formula & space group & functional & result \\
\hline
CoSbF$_{6}$ & P$\bar{1}$, No. 2 & r²SCAN+U+rVV10 & density 4.69 g/cm3; decomposition energy ΔE$_{d}$ (compound minus competing phases) 35 meV/atom \\
LaMg5Ga2 & Immm & DFT-PBEsol & density 3.670 g/cm3; average nearest-neighbor distance 2.771 Å; lattice constant a 4.329 Å; cell parameter along the b axis 8.168 Å; c lattice constant 10.23 Å; average distance from the La site to its 4 nearest neighbors 3.192 Å \\